Computed values

crystal, symmetry, functional, result
cesium titanium fluoride Cs2TiF5, "Pmmm, #47", r2SCAN+U, cell volume 179.0 Å³; number of formula units Z 1
magnesium cadmium selenide MgCdSe2, "P4/mmm, #123", r2SCAN meta-GGA, cell volume 87.66 Å³; number of formula units Z 1
PtAgRu6 intermetallic, "P4/mmm, #123", BEEF-vdW, cell volume 116.8 Å³; number of atoms in the cell 8
TbNi3Ga2, P6/mmm, GGA-PBE, cell volume 271.1 Å³; number of formula units Z 3; volume per atom 15.06 Å³
wurtzite magnesium telluride, -, PET-OMAD-S+D3(BJ) (machine-learned potential), cell volume 128.2 Å³; number of atoms in the cell 4
CN2Nb2W, "Pm, #6", r2SCAN meta-GGA, cell volume 68.19 Å³; number of atoms in the cell 6
WPt5 intermetallic, "P4/mmm, #123", optB88-vdW, cell volume 94.83 Å³; number of formula units Z 1
Mg2Ni3P, P63/mmc, r2SCAN meta-GGA, cell volume (Z = 2) 151.0 Å³
molybdenum chromium phosphide MoCrP4, "Cm, #8", GGA-PBEsol, cell volume 159.8 Å³; number of atoms in the cell 12
vanadium chloride V2Cl, "C222, #21", GGA-PBE, cell volume (Z = 2) 90.90 Å³
ordered In0.5Al1.5Te3, "Cm, #8", r2SCAN meta-GGA, cell volume (20 atoms) 774.2 Å³
WMoN2, P3m1, GGA-PBEsol, cell volume (4 atoms) 46.22 Å³
cadmium telluride CdTe2, "Pa-3, #205", DFT-LDA, cell volume (Z = 4) 350.0 Å³
rubidium thallium niobium nitride Rb3TlNb4N8, "P2_12_12_1, #19", r2SCAN meta-GGA, cell volume (Z = 4) 1222 Å³
BrCl2CsSn perovskite, "P4/mmm, #123", GGA-PBEsol, cell volume (5 atoms) 175.5 Å³; volume per atom 35.09 Å³
sodium plutonium fluoride Na2PuF6, "Immm, #71", r2SCAN+U, cell volume (18 atoms) 244.4 Å³
B2Nb4SnTe, "P-6m2, #187", SOGGA, cell volume (Z = 1) 128.2 Å³
SrSn2Bi, R-3m, r2SCAN meta-GGA, "cell volume (hexagonal axes, 36 atoms) 1115 Å³"
Al4GeO8, "C2/m, #12", MACE-MPA-0+D3(BJ) (machine-learned potential), cell volume 260.4 Å³; number of formula units Z 2; volume per atom 10.01 Å³
MoTaW2 intermetallic, "Cmm2, #35", GGA-PBE, cell volume (8 atoms) 132.4 Å³
potassium lead fluoride KPbF3, "Cmcm, #63", r2SCAN+rVV10, cell volume (Z = 4) 367.4 Å³; volume per atom 18.37 Å³
cobalt gallium germanide Co3Ga2Ge2, "Immm, #71", HSE03, cell volume 178.9 Å³; number of formula units Z 2
PdCu7, Fm-3m, HISS, cell volume 396.9 Å³; number of formula units Z 4
rubidium sodium zinc fluoride Rb2NaZnF6, "Fm-3m, #225", r2SCAN+SOC, cell volume 595.2 Å³; number of formula units Z 4; volume per atom 14.88 Å³
α-NaFeO2-type HfN2Sr, -, HSEsol, cell volume (hexagonal axes) 167.0 Å³; number of formula units Z 3
cadmium mercury selenide CdHgSe2, "P4/mmm, #123", GGA-PBEsol, cell volume 90.16 Å³; number of formula units Z 1
ordered GaAs0.875P0.125, "P3m1, #156", GFN1-xTB (tight binding), cell volume 381.5 Å³; number of atoms in the cell 16
silver(I) perrhenate (AgReO4), "I-4, #82", MACE-MPA-0 (machine-learned potential), cell volume (Z = 2) 401.6 Å³; volume per atom 33.47 Å³
yttrium scandium niobium oxide Y2ScNbO7, "Imma, #74", r2SCAN meta-GGA, cell volume 553.1 Å³; number of atoms in the cell 44
CaCu2Pd2Zn2 intermetallic, "Imm2, #44", GGA-PBEsol, cell volume (Z = 2) 213.5 Å³
AgAuBi6 intermetallic, "R-3, #148", r2SCAN+rVV10, "cell volume (hexagonal axes, Z = 3) 685.2 Å³; volume per atom 28.55 Å³"
AsSbSeTe2, "C2, #5", GGA-PBEsol, cell volume (Z = 4) 564.3 Å³